First-principles data

BaAgScSe3 [Cmcm]; r2SCAN+rVV10; electron effective mass: 0.88 m_e
Cd3AsI2Cl [Pm]; r2SCAN+rVV10; density: 5.08 g/cm³; energy above competing phases: 38 meV/atom; cohesive energy: 2.24 eV/atom
BaAg2O4 [I41/a]; r²SCAN; field gradient Vzz (O): -13.6 ×10²¹ V/m²; field gradient's asymmetry (O): 0.78; quadrupole coupling size (O): 8.44 MHz; highest NQR line (O): 2.31 MHz
Y3Ru2Ge7 [Cmmm]; r²SCAN; mean Bader basin volume (Y): 15.8 Å³; mean Bader basin volume (Ru): 20.4 Å³; mean Bader basin volume (Ge): 20.8 Å³